Calculated properties

crystal; symmetry; system; method; remark; result
N4Y3Zr; No. 65; -; DFT-PBEsol; -; "λ_e-ph 0.320; average distance an electron travels between collisions at 300 K 12.92 nm"
C10H12N2; No. 14; -; r2SCAN+rVV10; -; ΔE_f -0.05 eV/atom
In6GaAs7; R3; -; DFT-HSE06; -; CBM effective mass 0.03 mₑ
Ag2Zn3F8; C2/m; S on F's site, site 4i at 0.1 0 0.67; r2SCAN with HSE06 band edges; further charges may be stable; "0–0 transition energy for electron capture starting from charge state 0 1.55 eV; d_FC (electron capture, initial charge state 0) 1.37 eV; mean phonon energy E_ph for capture of an electron by the 0 charge state 43 meV; HR factor S, lower limit (e⁻ capture, charge state 0) 31.8; classical barrier for electron capture by multiphonon emission at a center of charge 0 0.01 eV"
TlNiCo3O8; C2/m; -; r2SCAN+U; -; "hull distance 87 meV per atom; crystal density 6.24 g cm⁻³; SOC-corrected formation energy -0.969 eV/atom"
BaSe2Te; No. 10; -; r2SCAN+rVV10; -; "electron effective mass along b 0.12 mₑ; effective electron mass in the c direction 0.21 mₑ; electron effective mass perpendicular to the bc plane 1.6 mₑ"
Ga2SnTe; No. 122; -; DFT-HSE06; -; theoretical minimum direct band gap 0.70 eV
H5K2Mn; No. 123; -; DFT-r2SCAN; -; "hull distance 9 meV per atom; atomisation energy per atom 2.29 eV/atom; crystal density 1.78 g cm⁻³"
C13H9N3O2; No. 4; -; r2SCAN+rVV10; -; "shear modulus 6.7 GPa; Young's modulus of elasticity 17.1 GPa; Poisson ratio (ν) 0.27; crystal density 1.56 g cm⁻³; modulus of hydrostatic compression 12.3 GPa; A_U 0.53"
V3GeC; Cmcm; -; DFT-r2SCAN; -; bulk resistivity at room temperature 52.0 μΩ·cm
O8P2PbZn2; No. 14; -; DFT-r2SCAN; -; ΔE_f -2.13 eV/atom
HgCd2Se3; Cc; Se on Cd's site, site 4a at 0.5 0.08 0.5; r2SCAN+rVV10 with HSE06 band edges; further charges may be stable; "0–0 transition energy for electron capture starting from charge state +1 0.50 eV; d_FC (electron capture, initial charge state +1) 0.46 eV; mean phonon energy E_ph for capture of an electron by the +1 charge state 18 meV; classical barrier for electron capture by multiphonon emission at a center of charge +1 0.00 eV"
F7Fr3Os; No. 127; -; DFT-r2SCAN; -; saturation magnetisation μ_0M_s 0.097 T
Ba3Hf2O7; No. 139; V(O), Wyckoff site 2b, x = 0, y = 0, z = 0.5; r2SCAN with HSE06 band edges; further charges may be stable; "double donor level (+/2+) above E_v 3.31 eV; double donor level (+/2+) below E_c 1.87 eV; donor level (0/+) above E_v 4.34 eV; donor ionization energy (0/+) 0.85 eV"
NaNbS2; No. 187; -; vdW-DF-C09; -; "c33 159.6 GPa; c44 36.02 GPa; Poisson's ratio from the Hill-averaged bulk and shear moduli 0.257; polycrystalline longitudinal sound velocity 5.970 km/s; polycrystalline transverse sound velocity 3.413 km/s; Debye temperature from elastic constants 433.4 K"
LaScS2; R3m; -; DFT-r2SCAN; -; "unscreened plasma frequency 2.42 eV; v_F,rms 4.21 ×10⁵ m/s; bulk resistivity × electron mean free path 36.9 ×10⁻¹⁶ Ω m²; minimum unscreened plasma frequency 1.82 eV; largest principal plasma frequency 2.67 eV; resistivity scaling figure of merit ρλ for the best axis 31.4 ×10⁻¹⁶ Ω m²"
Hf2Si2Ti; No. 127; -; DFT-r2SCAN; -; "stiffness coefficient c11 286 GPa; stiffness coefficient c12 80.4 GPa; stiffness coefficient c13 96.8 GPa; stiffness coefficient c33 242 GPa; stiffness coefficient c44 137 GPa; stiffness coefficient c66 96.9 GPa"
Hf3Ge2(110) (P4/mbm) deposited on TiSi(110) (Pnma); -; -; r2SCAN+rVV10; -; "work of separation W_sep 3.40 J/m2; shortest nearest-neighbor distance across the interface 2.37 Å; contact potential difference Φ(Hf3Ge2) − Φ(TiSi) 0.343 eV"
Nb4O15Sr5; No. 165; -; r2SCANh; -; net spin moment 0.00 μB per atom
Cu2MgSnTe4; I-4; (103) surface, ending in Te over Mg and, on the other side, ending in Sn over Te; r2SCAN+rVV10; -; "averaged surface energy E_surf 0.56 J/m2; average of the principal surface stresses (mean of both faces, tension positive) 0.7 N/m"
ordered ZnSn0.5Si0.5P2; No. 82; V(Zn), Wyck. 2c, x/a = 0, y/b = 0.5, z/c = 0.25; r2SCAN with HSE06 band edges; further charges may be stable; photoluminescence linewidth at 300 K for recombination of a conduction-band electron with the defect in charge state +2 0.25 eV
AuCTiZr2; No. 123; -; DFT-r2SCAN; -; "σ_abs/V for a small spherical nanoparticle in water at λ = 400–700 nm 13 μm²/μm³; σ_abs/V for a small spherical nanoparticle in water at λ = 700–1350 nm 4.3 μm²/μm³"
AsFeNTh; No. 129; T/K = 300; DFT-r2SCAN; -; "wavenumber below which vibrational modes carry 50% of the heat current 63 cm⁻¹; wavenumber below which vibrational modes carry 90% of the heat current 386 cm⁻¹"
P2Pd7SnTe2; No. 139; -; DFT-r2SCAN; -; worst-axis ρ_0λ 261 ×10⁻¹⁶ Ω m²
CaF4Mn; No. 140; -; r2SCAN+U shifted to the HSE06 gap; -; "n_∞ 1.50; electronic part of the relative permittivity (ε_el) 2.25; refractive index at a wavelength of 589 nm 1.51; optical anisotropy Δn in the long-wavelength limit 0.001; birefringence at a wavelength of 589 nm 0.001; Abbe no. 85"
Ag2GdS4Tb; No. 35; -; r2SCAN shifted to the HSE06 gap; -; "refractive index n_a at 589 nm 2.83; refractive index n_b at 589 nm 2.82; refractive index for 589 nm light polarised parallel to the c-axis 2.74"
Cl2HRb3; No. 164; -; r2SCAN+rVV10; -; "nearest-neighbour bond length d(Rb–H) 3.06 Å; nearest-neighbour bond length d(Rb–Cl) 3.25 Å"
C8H7CoNO5; No. 2; -; r2SCAN+rVV10; -; "stiffness coefficient c45 2.5 GPa; stiffness coefficient c46 -2.3 GPa; stiffness coefficient c56 7.2 GPa"
SrNbO3(010) (Pnma) deposited on Y3Ge5(011) (Fdd2); -; -; r2SCAN+rVV10; -; "work of separation W_sep 1.99 J/m2; shortest nearest-neighbor distance across the interface 2.30 Å; contact potential difference Φ(SrNbO3) − Φ(Y3Ge5) -1.03 eV"
(100)-oriented B2Mg2NiRh5 surface; No. 127; -; DFT-r2SCAN; -; surface energy 2.14 J/m2
Ni5In3; Cmmm; -; SevenNet-l3i5 (machine-learned potential); -; bulk modulus B 133 GPa
CuGeInSeTe3; No. 1; -; DFT-PBEsol; doubtful; CBM effective mass 0.34 mₑ